Computed values

GaNbMoO7 (P-1, No. 2) | r2SCAN+rVV10 | density 5.40 g/cc | E_compound − E_competing phases 17 meV per atom | cohesive energy Ec 5.97 eV/atom
BaSr2SbN (P63/mmc, No. 194) | r2SCAN meta-GGA | density 5.03 g/cc | E_compound − E_competing phases 5 meV per atom | cohesive energy Ec 3.70 eV/atom
K2BaBi3MnFe5O15 (Pmmn, No. 59) | r2SCAN meta-GGA | density 6.65 g/cc | E_compound − E_competing phases 39 meV per atom | cohesive energy Ec 4.69 eV/atom
RbCuGe2Te3 (P63/m) | r2SCAN+rVV10 | density 5.17 g/cc | E_compound − E_competing phases 84 meV per atom | cohesive energy Ec 3.22 eV/atom
HfInBiSe (P4/nmm, No. 129) | r2SCAN+rVV10 | density 8.92 g/cc | E_compound − E_competing phases 206 meV per atom | cohesive energy Ec 4.15 eV/atom | DOS at EF 0.50 per eV per atom
Y2TaPdS6 (P21/m, No. 11) | r2SCAN+rVV10 | density 5.93 g/cc | E_compound − E_competing phases 180 meV per atom | cohesive energy Ec 5.49 eV/atom | DOS at EF 0.29 per eV per atom
FeTe (I-4m2, No. 119) | r2SCAN meta-GGA | density 5.42 g/cc | E_compound − E_competing phases 182 meV per atom | cohesive energy Ec 3.42 eV/atom [experimental value: FeTe (P4/nmm): density = 6.8 g/cm³, cohesive energy = 650 kJ/mol, or 3.37 eV per atom (heats of formation)]
Cs4Dy3BiS8 (R-3m, No. 166) | r2SCAN meta-GGA | density 5.23 g/cc | E_compound − E_competing phases 0 meV per atom
amorphous Ta0.53W0.24Si0.23O2.51 | r2SCAN+rVV10 (remark: a learned potential made the glass) | density 5.752 g/cc | modulus of elasticity 66.878 GPa | average coordination number of the cations 5.058 | average distance between bonded atoms 1.863 angstrom | ΔE_form -2.767 eV/atom
Pd2Ni (I4/mmm, No. 139), antiferromagnetic order between adjacent (101) planes | GGA-PBEsol | density 11.34 g/cc | mean nearest-neighbor separation 2.566 angstrom
Ta4Nb2MnFe6H3 (R32, No. 155) | r2SCAN meta-GGA | density 10.93 g/cc | E_compound − E_competing phases 110 meV per atom | cohesive energy Ec 5.24 eV/atom | DOS at EF 0.63 per eV per atom
Sc2SeS2 (C2/m, No. 12) | r2SCAN meta-GGA | density 3.47 g/cc | E_compound − E_competing phases 5 meV per atom | cohesive energy Ec 5.42 eV/atom
Cd2ZnS3 (Imm2, No. 44) | r2SCAN meta-GGA | density 4.59 g/cc | E_compound − E_competing phases 12 meV per atom
amorphous SnGaInOx (Sn:Ga:In = 75:16:9) | r2SCAN+rVV10 (remark: a learned potential made the glass) | density 6.23 g/cc
MgHfRh2 (P4/mmm, No. 123) | r2SCAN meta-GGA | density 10.57 g/cc | cohesive energy Ec 5.63 eV/atom | DOS at EF 0.258 per eV per atom
Ti3Sn8 (Pmmm, No. 47) | r2SCAN meta-GGA | density 6.62 g/cc | cohesive energy Ec 3.59 eV/atom | DOS at EF 0.552 per eV per atom
V12Al3Sn (Pmmm) | r2SCAN meta-GGA | density 5.89 g/cc
GaAl3O6 (R3) | r2SCAN+rVV10 | density 4.69 g/cc | E_compound − E_competing phases 7 meV per atom | cohesive energy Ec 6.19 eV/atom
Sn5Te6 (C2/m) | r2SCAN meta-GGA | density 6.22 g/cc | E_compound − E_competing phases 11 meV per atom | cohesive energy Ec 2.95 eV/atom | DOS at EF 0.45 per eV per atom
ordered Mg0.2Cd0.8S0.2Te0.8 (I-4m2, No. 119) | GGA-PBEsol | density 5.279 g/cc | mean nearest-neighbor separation 2.727 angstrom | lattice parameter a 4.505 angstrom | cell parameter along the c axis 31.51 angstrom | average nearest-neighbor distance at the 4-coordinate Cd site 2.746 angstrom
amorphous silicon titanium scandium oxynitride (Si0.84Ti0.1Sc0.06O1.689N0.188) | a learned potential | density 2.430 g/cc | total atomic number density 69.331 atoms/nm³ | average coordination number of the cations 4.103
ScHfS (P4/nmm, No. 129) | r2SCAN meta-GGA | density 7.171 g/cc | mean nearest-neighbor separation 2.568 angstrom | lattice parameter a 3.622 angstrom | cell parameter along the c axis 9.022 angstrom | mean first-shell distance at the Hf site 2.563 angstrom
amorphous silicon calcium oxynitride (Si0.84Ca0.16O1.384N0.304) | r2SCAN+rVV10 (remark: a learned potential made the glass) | density 2.55 g/cc
PbAl2O(BO3)2 (R32) | r2SCAN meta-GGA | density 3.86 g/cc | E_compound − E_competing phases 44 meV per atom | cohesive energy Ec 6.17 eV/atom
CoRh2Zn (P4/mmm) | r2SCAN meta-GGA | density 10.38 g/cc | E_compound − E_competing phases 15 meV per atom
GaSi2 (R-3m) | r2SCAN meta-GGA | density 3.47 g/cc | E_compound − E_competing phases 41 meV per atom | cohesive energy Ec 4.02 eV/atom | DOS at EF 0.07 per eV per atom
W3Mn (Fm-3m) | r2SCAN meta-GGA | density 16.66 g/cc | mean nearest-neighbor separation 2.698 angstrom | lattice parameter a 6.230 angstrom | average nearest-neighbor distance at the 8-coordinate Mn site 2.698 angstrom
Cs3CdVSe5 (C2/m, No. 12) | r2SCAN meta-GGA | density 3.98 g/cc | cohesive energy Ec 3.16 eV/atom
AgAs2 (P21/c, No. 14) | r2SCAN meta-GGA | density 6.24 g/cc | cohesive energy Ec 2.83 eV/atom
Ge3SeS2 (P3m1, No. 156) | rev-vdW-DF2 | density 4.67 g/cc | E_compound − E_competing phases 27 meV per atom
Co8OsO4(SO4)7 (Pm) | r2SCAN+U | density 4.24 g/cc
Rh2Ge3 (P63/mmc) | r2SCAN meta-GGA | density 8.55 g/cc | E_compound − E_competing phases 97 meV per atom | cohesive energy Ec 4.85 eV/atom | DOS at EF 0.30 per eV per atom